First-principles data

- orthorhombic Sc2HfSe4 [Cmmm]: r2SCAN magnetic moment 0.00 μB/formula unit
- PaNiGa [P-62m]: r2SCAN total magnetic moment per formula unit 0.5 μB
- Ti5Si2C3 [R-3m]: r2SCAN net magnetic moment 0.00 μB/formula unit
- Li3Ni3CoO8 [R-3m]: r2SCAN magnetic moment per formula unit 2.00 μB